First-principles data

## TiGe (#63)
DFT (r2SCAN) results
quadrupole coupling size (Ge): 26.9 MHz
highest NQR line (Ge): 4.31 MHz

## C36H16F10O2 (#2)
r²SCAN+rVV10 results
distance to the next valence band: 0.51 eV